DFT results

Crystal	Symmetry	Functional	Result
In4Sn3O12	P1	r2SCAN	ferroelectric switching barrier (upper bound) 92.1 meV atom⁻¹; upper limit on the depth of the polar energy well 92.1 meV atom⁻¹; upper bound on the ideal switching field 55.5 MV/cm; E_nonpolar − E_polar 92.1 meV atom⁻¹
Au2GeS3	Cmc2_1	r²SCAN+rVV10	ferroelectric switching barrier (upper bound) 102 meV atom⁻¹; upper limit on the depth of the polar energy well 102 meV atom⁻¹; E_nonpolar − E_polar 102 meV atom⁻¹